Q: What does SevenNet-0 (machine-learned potential) give for AgCuF6 [R-3, No. 148]?
A: The volume of the conventional unit cell (hexagonal axes) is 354.3 Å³ and the number of formula units Z is 3.

Q: What does SevenNet-l3i5 (machine-learned potential) give for LaZn2GaGe [Imm2]?
A: The volume of the conventional unit cell (10 atoms) is 200.4 Å³ and the volume per atom is 20.04 Å³.

Task: estimate the vdW-DF2 result for Sc4IrCu3 [P4/mmm, No. 123].
Answer: volume of the conventional unit cell (8 atoms) 145.4 Å³

Q: What does DFT (r2SCAN) give for Li2CdSiO4 [I-42m]?
A: The volume of the conventional unit cell (16 atoms) is 172.2 Å³.

Q: What does DFT (PBEsol) give for post-perovskite Fe2O3 [Cmcm, No. 63] (remark: doubtful)?
A: The volume of the conventional unit cell is 171.7 Å³ and the number of atoms in the cell is 20.

Q: What does r2SCAN+rVV10 give for SnO [Pca21]?
A: The volume of the conventional unit cell (8 atoms) is 152.2 Å³ and the volume per atom is 19.02 Å³.

Task: estimate the PBE+D3(BJ) result for LaAl4 [I4/mmm, No. 139].
Answer: volume of the conventional unit cell 205.7 Å³ and number of formula units Z 2

Task: estimate the SCAN result for iridarsenite (IrAs2).
Answer: volume of the conventional unit cell (Z = 4) 208.1 Å³

Q: What does DFT (r2SCAN) give for CoNi2Cu3Sn6 [R-3, No. 148]?
A: The volume of the conventional unit cell (hexagonal axes, 36 atoms) is 635.7 Å³.

Task: estimate the DFT (r2SCAN) result for Ge9Si [Cmcm].
Answer: volume of the conventional unit cell 918.0 Å³ and number of formula units Z 4

Q: What does DFT (r2SCAN) give for SrCa2MgSi2O8 [P-3, No. 147]?
A: The volume of the conventional unit cell is 167.6 Å³, the number of atoms in the cell is 14 and the volume per atom is 11.97 Å³.

Q: What does DFT (r2SCAN) give for Ti2Rh5Sn [Pbam, No. 55]?
A: The volume of the conventional unit cell is 236.3 Å³ and the number of atoms in the cell is 16.